Computed values

Compound; Symmetry; Functional; Remark; Result; measured
Ba5Co5O13F; #9; HSE; -; "largest unsigned sphere-projected magnetic moment among cobalt sites 3.00 Bohr magnetons; largest unsigned sphere-projected magnetic moment among oxygen sites 0.31 Bohr magnetons"; Ba5Co5O13F (10H, P63/mmc): ordered moment = 2.5 μB (for Co, tetrahedral Co4+ site)
Sc3GaO6; #148; ensemble Monte Carlo (on r²SCAN's valleys corrected by HSE06); with couplings borrowed from higher states, still rising where the simulation ends; electron peak velocity v_peak 0.40 10⁷ cm/s; -
La5Gd3O12; #1; r²SCAN and HSE06; signs depend on the cell's orientation; "e21 coefficient -0.02 C/m²; e22 coefficient -0.03 C/m²; e23 coefficient -0.03 C/m²; e24 coefficient -0.02 C/m²; e25 coefficient -0.02 C/m²; e26 coefficient -0.02 C/m²"; -
In2S3; Cmc21; r²SCAN; signs depend on the cell's orientation; "second-order non-linear optical coefficient d33 7.84 pm/V; second-order non-linear optical coefficient d32 -7.02 pm/V; second-order non-linear optical coefficient d31 -0.56 pm/V"; -